DFT results

Within r2SCAN+rVV10, monoclinic RbGaRu2O6 (space group P21/m) (no spin) is found to have a density of 5.02 g/cm³, a cohesive energy of 4.88 eV/atom and a states at Fermi level of 0.844 per eV per atom.